Computed values

monoclinic BaCrSeO₆ in C2, monoclinic, neutral Oᵢ, 27 atoms per supercell by r²SCAN => maximum host-atom displacement Δr_max 1.069 Å
hexagonal Sc₈Te in P6̄2m, hexagonal, neutral Bᵢ, 27 atoms per supercell by r²SCAN => maximum host-atom displacement Δr_max 0.129 Å
tetragonal Hf₂PtAl₂ in P4/mbm, tetragonal, neutral Ptᵢ, 40 atoms per supercell by r²SCAN => maximum host-atom displacement Δr_max 1.206 Å
monoclinic Sc₆AsP₂Sb₃ in C2/m, monoclinic, neutral Oᵢ, 36 atoms per supercell by r²SCAN => maximum host-atom displacement Δr_max 0.747 Å